With r2SCAN, we obtain for KY(NH2)4 in C2/c (remark: has imaginary modes; without LO-TO splitting) a highest zone-center phonon of 3504 cm⁻¹.
With PBEsol+SOC, we obtain for ScPtGe in Pnma a phonon-limited resistivity at 300 K of 40.0 μΩ cm.
Calculations on Sr2NiRhO6 in I4/m with r2SCAN+U shifted to the HSE06 gap yield a calculated onset above band gap of 0.08 eV, an onset of direct absorption at 10 per μm of 1.56 eV, a direct absorption at 589 nm of 49 per μm and an efficiency of an ideal solar cell 0.5 μm thick by direct absorption of 31.3 %.
Calculations on CaV2Ga4 in I4/mmm with r2SCAN+SOC yield an orbital moments (spins along c, V) of -0.026 μB and an orbital moments (spins along a, V) of -0.022 μB.
With r2SCAN+rVV10, we obtain for Ga2ZrI6 in R-3 an electron density of states mass of 11 m_e, an effective density of conduction states at 300 K of 8.9e+20 per cm³, a distance to the next conduction band of 0.00 eV, a hole mass of 0.52 m_e, a hole density of states mass of 0.68 m_e and an effective density of valence states at 300 K of 1.4e+19 per cm³.
Calculations on Y4Hf3ZrPb4 in C2/m with HISS yield a calculated band gap of 0.00 eV.
Calculations on P-6m2 TaN(10-10) on P42/nmc HfO2(001) with r2SCAN+rVV10 yield a shortest distance across of 2.10 Å and an interface dipole of 0.0541 eV.
Calculations on Sr2AlRhO6 in Fm-3m with r2SCAN yield a mean Bader charge (Sr) of 1.63 e, a mean Bader charge (Al) of 2.60 e, a mean Bader charge (Rh) of 1.81 e and a mean Bader charge (O) of -1.28 e.
With r2SCAN, we obtain for Zr2As in P-62m a mean Bader charge (Zr) of 0.95 e and a mean Bader charge (As) of -1.90 e.
With LDA, we obtain for the MgZr4N5(001) surface in I4/m a surface energy of 1.74 J/m².
Calculations on RbKAgBi in Amm2 with HSE06 yield a calculated band gap of 1.31 eV.
With r2SCAN, we obtain for Eu3Pd2 in R-3 a shear modulus of 16.9 GPa, a Young's modulus of 44.3 GPa, a Poisson ratio of 0.31, a density of 8.04 g/cm³, a hydrostatic bulk modulus of 39.3 GPa and a universal anisotropy index of 0.10.
Calculations on NaLi2P in R3m with PBEsol (remark: doubtful) yield a lowest optical phonon at the zone centre (negative if imaginary) of 129.1 cm⁻¹.
With HSE06, we obtain for C24H28F10N2O6 in P-1 a calculated band gap of 4.48 eV.
Calculations on ZrCu8In3 in R3m with r2SCAN yield a mean Bader charge (Zr) of 1.55 e, a mean Bader charge (Cu) of -0.29 e and a mean Bader charge (In) of 0.25 e.
With r2SCAN+rVV10, we obtain for Li2SrCaSb2 in P-3m1 an electron density of states mass of 1.2 m_e, an effective density of conduction states at 300 K of 3.3e+19 per cm³, a distance to the next conduction band of 0.98 eV, a hole mass of 0.24 m_e, a hole density of states mass of 0.33 m_e and an effective density of valence states at 300 K of 4.7e+18 per cm³.